First-principles data

Calculations on monoclinic CdLaO3Rb (space group P2_1/m, #11) with DFT-r2SCAN yield a hole effective mass mh* at 21° to the [101] axis of 3.8 m₀, a hole eff. mass (b direction) of 5.6 m₀ and a hole effective mass mh* at 2° to the [10−1] axis of 13 m₀.
Calculations on monoclinic AgAs3H2Mn3O12 (space group C2/c, #15) with r2SCAN+U yield a hole mass parallel to the c-axis of 1.7 m₀, a hole effective mass along a* of 19 m₀ and a hole eff. mass (b direction) of 24 m₀.
Calculations on monoclinic Br6KTi2 (space group C2/m, #12) with r2SCAN+U+rVV10 yield a hole eff. mass (b direction) of 2.0 m₀ and a m*h,a of 4.6 m₀.
With DFT-r2SCAN, we obtain for langasite-type Ba3O14P2TeZn3 a mh* (ab plane) of 11 m₀ and a hole mass parallel to the c-axis of 2.0 m₀.
With DFT-r2SCAN, we obtain for trigonal GdO8TlW2 (space group P-3m1, #164) a mh* (ab plane) of 26 m₀ and a hole mass parallel to the c-axis of 1.0 m₀.
Calculations on triclinic C13H16ClN3O2S (space group P-1, #2) with r2SCAN+rVV10 yield a mh* (7° from a) of 2.9 m₀, a hole effective mass mh* at 17° to the [1−1−1] axis of 12 m₀ and a hole effective mass mh* at 12° to the [01−1] axis of 16 m₀.
Calculations on tetragonal AsCrO6Sn (space group P4_2nm, #102) with r2SCAN+U yield a mh* (ab plane) of 12 m₀ and a hole mass parallel to the c-axis of 12 m₀.
Calculations on KCuSe (space group Cmcm) with r2SCAN+rVV10 yield a hole mass parallel to the c-axis of 0.21 m₀, a hole eff. mass (b direction) of 6.0 m₀ and a m*h,a of 14 m₀.
Calculations on monoclinic LaO6Sr2Ta (space group P2_1/c, #14) with DFT-r2SCAN yield a hole effective mass mh* at 23° to the [101] axis of 3.8 m₀, a hole eff. mass (b direction) of 6.3 m₀ and a hole effective mass mh* at 12° to the [10−1] axis of 10 m₀.
Calculations on Gd(OH)S (space group P21/m) with DFT-r2SCAN yield a m*h,a of 0.61 m₀, a hole eff. mass (b direction) of 0.91 m₀ and an effective mass of holes along c* of 12 m₀.
Calculations on monoclinic CaMn3O13P3 (space group P2_1/m, #11) with r2SCAN+U yield a hole eff. mass (b direction) of 2.4 m₀ and a m*h,a of 6.6 m₀.
With DFT-r2SCAN, we obtain for orthorhombic AgGaO4Pt (space group Imma, #74) a hole eff. mass (b direction) of 2.2 m₀, a m*h,a of 2.6 m₀ and a hole mass parallel to the c-axis of 4.1 m₀.
Calculations on monoclinic Ac2Na3NpTe6 (space group C2/m, #12) with r2SCAN+rVV10 yield a hole effective mass at 6° from the normal to the ab plane of 1.4 m₀, a hole eff. mass (b direction) of 5.3 m₀ and a mh* (6° from a) of 9.6 m₀.
Calculations on monoclinic CsIO8S2 (space group C2/m, #12) with DFT-r2SCAN yield a hole eff. mass (b direction) of 2.9 m₀ and a hole effective mass at 3° from the normal to the ab plane of 25 m₀.
With DFT-r2SCAN, we obtain for NaAgRuF6 (space group P-31c) a mh* (ab plane) of 3.8 m₀ and a hole mass parallel to the c-axis of 4.0 m₀.
With DFT-r2SCAN, we obtain for monoclinic Be2O5Sr3 (space group P2_1/c, #14) an effective mass of holes in the [10−1] direction of 1.9 m₀, a hole eff. mass (b direction) of 3.0 m₀ and a mh* (24° from a*) of 7.0 m₀.